First-principles data

Q: What does HSE06+SOC give for hole-type charge carriers in WO2F2 (Cmcm)?
A: The Seebeck coefficient at 300 K and a carrier concentration of 1e+18 cm⁻³ is 656 μV K⁻¹, the Seebeck coefficient at 300 K and a carrier concentration of 1e+19 cm⁻³ is 457 μV K⁻¹, the Seebeck coefficient at 300 K and a carrier concentration of 1e+20 cm⁻³ is 259 μV K⁻¹ and the Seebeck coefficient at 300 K and a carrier concentration of 1e+21 cm⁻³ is 74 μV K⁻¹.